Calculated properties

Task: estimate the r2SCAN result for IrRhAl2 [No. 156].
Answer: elastic stiffness constant C13 92.02 GPa, elastic stiffness constant C33 393.0 GPa, elastic stiffness constant C44 34.80 GPa, intraband plasma frequency ω_p (isotropic average) 6.064 eV, intraband plasma energy for polarisation parallel to the basal plane 6.979 eV and ħω_p,c 3.591 eV

Q: What does r2SCAN give for Sr2CrMoO6 [No. 225]?
A: The minimum plasma energy over polarizations is 2.63 eV, the solar absorptivity of a planar surface is 73 %, the plasmonic figure of merit −ε′/ε″ at 633 nm is 0.00 and the reflectance R at λ = 633 nm is 18 %.

Task: estimate the r2SCAN result for LaCuBeAs2 [No. 156].
Answer: formation energy per atom -0.8 eV per atom

Task: estimate the PET-MAD-S 1.6+D3(BJ) (machine-learned potential) result for a sheet of MoAsBr [R3m] (4 layers).
Answer: energy of cleavage 0.6 J m⁻²